Computed values

| crystal | space group | functional | remark | result |
|---|---|---|---|---|
| TiFe4P2 | P42/mnm | DFT (r2SCAN) | - | unit cell volume 171.8 Å³; number of atoms in the cell 14; volume per atom 12.27 Å³ |
| CuSi2 | P-3m1 | DFT (r2SCAN) | - | unit cell volume (12 atoms) 203.9 Å³ |
| SrCaMnS3 | Pnma | DFT (r2SCAN) | - | conventional cell volume 549.1 Å³; number of atoms in the cell 24; volume per atom 22.88 Å³ |
| ordered GeS0.6Te0.4 | I4/mmm | DFT (r2SCAN) | - | unit cell volume 455.1 Å³; number of atoms in the cell 20 |
| VSiCSn | P3m1 | rev-vdW-DF2 | - | volume of the conventional unit cell (Z = 3) 192.4 Å³ |
| YAu4In | Cmmm | hybrid DFT (HSE06) | - | volume of the unit cell 236.6 Å³; number of formula units Z 2 |
| YLuVAsO8 | I-4m2 | DFT (PBEsol) | - | unit cell volume (Z = 2) 308.1 Å³ |
| Ca2Pd4As3Sb | P-4m2 | N12 | - | unit cell volume 191.9 Å³; number of atoms in the cell 10 |
| zircon-type LuPO4 | - | DFT-LDA | - | cell volume V (Z = 4) 265.2 Å³ |
| W2Au | Cmme | DFT (r2SCAN) | - | unit cell volume (12 atoms) 196.4 Å³ |
| Mg4IrCu | I422 | HISS | - | unit cell volume (12 atoms) 217.6 Å³; volume per atom 18.13 Å³ |
| B20 CoSi | P2_13 | DFT (PBE) | - | unit cell volume (8 atoms) 86.82 Å³ |
| B1 GdN | - | DFT (PBEsol) | - | volume of the unit cell (Z = 4) 119.4 Å³ |
| BaPt2Sb2 | C2/m | DFT (r2SCAN) | - | unit cell volume 487.1 Å³; number of atoms in the cell 20 |
| Ga3PAs2 | Imm2 | TPSS | - | unit cell volume 268.2 Å³; number of atoms in the cell 12 |
| Cs2KHS2O8 | C2/m | hybrid DFT (HSE06) | - | unit cell volume 498.1 Å³; number of formula units Z 2; volume per atom 17.79 Å³ |
| Cu3AuIn5Sn3 | Cm | DFT (r2SCAN) | - | volume of the unit cell 527.5 Å³; number of atoms in the cell 24; volume per atom 21.98 Å³ |
| Ti7AgGa2 | P4/mmm | DFT (PBEsol) | - | cell volume (20 atoms) 315.2 Å³ |
| Cd6S5Se | Cm | MACE-MPA-0 (machine-learned potential) | - | unit-cell volume (24 atoms) 646.4 Å³ |
| tetragonal β-Bi2O3 | - | SevenNet-l3i5 (machine-learned potential) | - | unit cell volume 370.0 Å³; number of formula units Z 4 |
| Mn2CdGe | I4mm | hybrid DFT (HSE06) | doubtful: the cells may be in different spin or electronic states, so their differences needn't come from the stated change | volume of the unit cell 118.2 Å³; number of atoms in the cell 8 |
| LuYO3 | P6_3/mmc | PET-OMAD-S (machine-learned potential) | - | volume of the unit cell 148.4 Å³; number of atoms in the cell 10; volume per atom 14.84 Å³ |
| Ti10CdIn | C2/m | PET-OMAD-S (machine-learned potential) | doubtful: it relaxed to a cell whose proportions differ from the given one's by over 8% | unit cell volume (Z = 2) 411.1 Å³ |
| TaNb2VTe8 | R3m | r2SCAN+rVV10 | - | unit cell volume (hexagonal axes, Z = 3) 978.1 Å³ |
| Sr2ZrTiO6 | I4/m | DFT (PBE) | - | cell volume (20 atoms) 263.2 Å³ |
| TaMoN | P4/nmm | DFT (r2SCAN) | - | conventional cell volume (6 atoms) 73.98 Å³ |
| Ba2Be2P3 | C2/m | r2SCAN+rVV10 | - | unit cell volume (28 atoms) 641.8 Å³ |
| La5Te7 | C2/m | r2SCAN+rVV10 | - | unit cell volume (24 atoms) 876.5 Å³; volume per atom 36.52 Å³ |
| Y4BiS2 | Cmcm | DFT (r2SCAN) | - | cell volume 707.0 Å³; number of formula units Z 4 |
| InGa2AlS6 | R3 | DFT (PBEsol) | - | volume of the unit cell (hexagonal axes) 559.7 Å³; number of formula units Z 3 |
| TiAu2 | P4/nmm | OFR2 | - | volume of the conventional unit cell 100.8 Å³; number of atoms in the cell 6 |
| WAu5 | P2/m | HISS | doubtful: the cells may be in different spin or electronic states, so their differences needn't come from the stated change | cell volume V (6 atoms) 102.2 Å³; volume per atom 17.04 Å³ |